Calculated properties

- Au$_2$NiF$_8$ (P2$_1$/c, no. 14): r2SCAN+U square root of the per-axis mean-square displacement (MSD) of Ni at 298 K 0.099 Å, square root of the per-axis mean-square displacement (MSD) of Au at 298 K 0.099 Å, square root of the per-axis mean-square displacement (MSD) of F at 298 K 0.135 Å
- amorphous Si38N36H26 at 2.553 g/cm³: r2SCAN+rVV10 (remark: a learned potential made the glass) Young's modulus E 154 GPa, average bond length 1.784 Å, per-atom formation energy -0.652 eV atom⁻¹, calculated pressure 2.7 GPa
- GaYBa$_2$O$_5$ (P2$_1$/c, no. 14): r2SCAN meta-GGA Ba 5p orbital occupancy per atom 5.9, normalized first moment of the occupied Ba 5p projected density of states about the VBM -10.59 eV, Y 4d orbital occupancy per atom 1.3, normalized first moment of the occupied Y 4d projected density of states about the VBM -1.78 eV, Ga 4s orbital occupancy per atom 0.5, normalized first moment of the occupied Ga 4s projected density of states about the VBM -4.71 eV
- Mg2FeGa3 (Cmcm): r2SCAN meta-GGA Fe 3d orbital occupancy per atom 6.9, mean energy of the filled iron 3d states measured from the Fermi level -2.49 eV, Ga 4s orbital occupancy per atom 1.2, mean energy of the filled gallium 4s states measured from the Fermi level -6.84 eV, Ga 4p orbital occupancy per atom 2.8, mean energy of the filled gallium 4p states measured from the Fermi level -3.84 eV